Calculated properties

We ran r²SCAN on Al₁₆Fe₃Zr₄ (space group No. 123) and found that its slope of ln(magnetic moment) vs. ln(volume) is 8.28 and its bulk modulus (K) is 107 GPa.
When Ni₄MgCa (space group No. 216) is calculated with r²SCAN, the slope of ln(magnetic moment) vs. ln(volume) is 1.52 and the bulk modulus (K) is 116 GPa.